First-principles data

We ran EV93 on MnTiVO$_{4}$ (space group Cm) (remark: another spin order may be lower) and found that its total magnetic moment is 2.58 μB per formula unit. When GaAlP$_{2}$ (space group P$\bar{4}$m2) is calculated with r²SCANh, the total magnetic moment is 0.00 μB per formula unit. When Cs2NiF5 (space group P4/mmm) is calculated with LDA, the total magnetic moment is 0.00 μB per formula unit. We ran r²SCAN+U on K2ZnMnCl6 (space group R-3) and found that its total magnetic moment is 0.00 μB per formula unit. When AgPbBiTe$_{3}$ (space group Imm2) is calculated with r²SCAN+rVV10, the total magnetic moment is 0.00 μB per formula unit. We ran HSE06 on BAs (space group P63mc) and found that its total magnetic moment is 0.00 μB per formula unit. We ran r²SCAN+rVV10 on PtO (platinous oxide) (space group P4$_{2}$/mmc) and found that its total magnetic moment is 0.00 μB per formula unit. We ran r²SCAN on TiNb$_{2}$O$_{6}$ (space group P4$_{2}$/mnm) and found that its total magnetic moment is 1.95 μB per formula unit. We ran r²SCAN on Fr$_{2}$AmB$_{2}$O$_{7}$ (space group C2/c) and found that its total magnetic moment is 3.0 μB per formula unit. When Hg$_{2}$MnReO$_{6}$ (space group Fm$\bar{3}$m) is calculated with PBEsol (remark: not the ground state), the total magnetic moment is 3.90 μB per formula unit. When ZrSnO$_{4}$ (space group Cmmm) is calculated with r²SCAN0, the total magnetic moment is 0.00 μB per formula unit. When PdBi (space group P6$_{3}$/mmc) is calculated with r²SCAN, the total magnetic moment is 0.00 μB per formula unit. We ran r²SCAN+rVV10 on MnPa$_{2}$S$_{6}$ (space group Pnnm) and found that its total magnetic moment is 0.00 μB per formula unit. We ran r²SCAN on Y$_{3}$N$_{2}$ (space group Pnma) and found that its total magnetic moment is 0.00 μB per formula unit. We ran r²SCAN+D4 on SbF$_{4}$ (space group Cm) and found that its total magnetic moment is 0.00 μB per formula unit. We ran HSE06 on CaMg$_{5}$P$_{4}$ (space group P$\bar{3}$m1) and found that its total magnetic moment is 0.00 μB per formula unit. When AlVO$_{4}$ (aluminium orthovanadate) (space group Cmcm) is calculated with r²SCAN, the total magnetic moment is 0.00 μB per formula unit. When Zr3Cu4Ge2 (space group P-62m) is calculated with r²SCAN+rVV10, the total magnetic moment is 0.00 μB per formula unit. When Ca$_{3}$IrO$_{5}$ (space group Pnma) is calculated with r²SCAN (remark: the magnetic order is undecided), the total magnetic moment is 1.00 μB per formula unit. We ran r²SCAN on HfIr$_{6}$Ga (space group Fm$\bar{3}$m) and found that its total magnetic moment is 0.00 μB per formula unit. When TiNbAuAl (space group Pmmm) is calculated with r²SCAN, the total magnetic moment is 0.00 μB per formula unit. When FePb2TaO6 (space group C2/m) is calculated with mBJ (remark: other calculations of this phase find no net moment), the total magnetic moment is 5.0 μB per formula unit. When Sc$_{6}$TiRh$_{5}$ (space group Cmmm) is calculated with r²SCAN, the total magnetic moment is 0.00 μB per formula unit. When VWC$_{2}$ (space group R3m) is calculated with r²SCAN, the total magnetic moment is 0.00 μB per formula unit.